Calculated properties

compound, symmetry, system, functional, remark, result
Mg6NiO8, "Fm-3m, #225", -, r2SCAN+U, -, one-dimensional rms displacement of Mg atoms at 0 K 0.047 Å; one-dimensional rms displacement of Ni atoms at 0 K 0.032 Å; one-dimensional rms displacement of O atoms at 0 K 0.050 Å
BaCaMgSbP, "Cmc21, #36", -, r2SCAN+rVV10, -, abs(CQ) for Ca 1.03 MHz; frequency of the uppermost Ca NQR line 0.205 MHz; EFG Vzz (Mg) -1.14 ×10²¹ V/m²; quadrupole asymmetry parameter for magnesium 0.49; abs(CQ) for Mg 5.51 MHz; frequency of the uppermost Mg NQR line 1.58 MHz
gamma-Ca2GeO4, -, Al_Ge defect, HSE06, further charges may be stable, luminescence band width at 300 K for capture of an electron by the defect with charge 0 0.78 eV
Ta5GaB2, "I4/mcm, #140", -, r2SCAN, -, N(EF) with SOC 0.42 per eV per atom